Computed values

DFT-r2SCAN predicts that the 119Sn Mössbauer effect in Au2PdSn in I-4m2 has a δ(Sn) relative to CaSnO3 or SnO2 of 1.91 mm/s, a Mössbauer quadrupole splitting of tin of 0.11 mm/s, a Vzz(Sn) of -1.32 ×10²¹ V/m² and a tin electric field gradient (EFG) asymmetry parameter of 0.00.

DFT-r2SCAN gives the 119Sn Mössbauer effect in β-Ag8SnSe6 a δ(Sn) relative to CaSnO3 or SnO2 of 1.62 mm/s, a Mössbauer quadrupole splitting of tin of -0.24 mm/s, a Vzz(Sn) of 2.88 ×10²¹ V/m² and a tin electric field gradient (EFG) asymmetry parameter of 0.03.